Computed values

Q: What does r2SCAN give for cubic BBi2Pd6 (Fm-3m)?
A: The closest Pd–B contact distance is 2.11 Å and the closest Pd–Bi contact distance is 2.98 Å.

Q: What does r2SCAN give for monoclinic La3O3P (C2/m)?
A: The closest La–O contact distance is 2.31 Å and the closest La–P contact distance is 3.11 Å.

Task: estimate the r2SCAN result for orthorhombic BH4Na.
Answer: closest B–H contact distance 1.22 Å and closest Na–H contact distance 2.36 Å

Task: estimate the r2SCAN result for BaYGa2 (P4/mmm).
Answer: nearest-neighbour Ga–Ga distance 2.90 Å, closest Y–Ga contact distance 3.07 Å and closest Ba–Ga contact distance 3.58 Å

Q: What does r2SCAN+rVV10 give for tetragonal F4O2RbTc (P-421m)?
A: The closest Tc–O contact distance is 1.67 Å, the closest Tc–F contact distance is 1.87 Å and the closest Rb–F contact distance is 2.70 Å.

Task: estimate the r2SCAN result for hexagonal BaPd4Si2Sr (P-6m2).
Answer: closest Pd–Si contact distance 2.52 Å, closest Sr–Pd contact distance 3.19 Å and closest Ba–Pd contact distance 3.37 Å

Task: estimate the r2SCAN+rVV10 result for orthorhombic AlCaRbTe3 (Cmcm).
Answer: closest Al–Te contact distance 2.58 Å, closest Ca–Te contact distance 3.16 Å and closest Rb–Te contact distance 3.69 Å

Q: What does r2SCAN give for Hf3Ir6Si5 (Pmmn)?
A: The closest Ir–Si contact distance is 2.37 Å, the closest Hf–Ir contact distance is 2.62 Å and the closest Hf–Si contact distance is 2.78 Å.

Task: estimate the r2SCAN result for tetragonal BaCu2S2.
Answer: closest Cu–S contact distance 2.39 Å and closest Ba–S contact distance 3.27 Å

Task: estimate the r2SCAN result for tetragonal GeZr2 (I4/mmm).
Answer: nearest-neighbour Zr–Zr distance 2.78 Å and closest Zr–Ge contact distance 2.80 Å

Q: What does r2SCAN+U give for Cu2(OH)3Cl (P21/c)?
A: The closest O–H contact distance is 0.97 Å, the closest Cu–O contact distance is 1.93 Å and the closest H–Cl contact distance is 2.08 Å.

Task: estimate the r2SCAN+U result for SrCr2SnO6 (R3).
Answer: closest Cr–O contact distance 1.95 Å, closest Sn–O contact distance 2.08 Å and closest Sr–O contact distance 2.37 Å